Computed values

TiWSn2 (I4/mmm)
functional: DFT-r2SCAN
magnetic moment per formula unit: 0.00 μB

Rb2MnSe3 (Cmcm)
functional: DFT-r2SCAN
remark: the magnetic order is undecided
magnetic moment per formula unit: 3.0 μB

Pd3Bi2Te2 (C2/m)
functional: r²SCAN+rVV10
magnetic moment per formula unit: 0.00 μB

CuBe2GaTe4 (I-4)
functional: DFT-r2SCAN
magnetic moment per formula unit: 0.00 μB

Ga2SbAs (Pmc2_1)
functional: r²SCAN+rVV10
magnetic moment per formula unit: 0.00 μB

KCOF3 (P-3m1)
functional: r²SCAN+rVV10
magnetic moment per formula unit: 0.00 μB

Tl3InO6 (R3)
functional: DFT-HSE06
magnetic moment per formula unit: 0.00 μB

Fe4Pt (I4/m)
functional: DFT-r2SCAN
magnetic moment per formula unit: 11.91 μB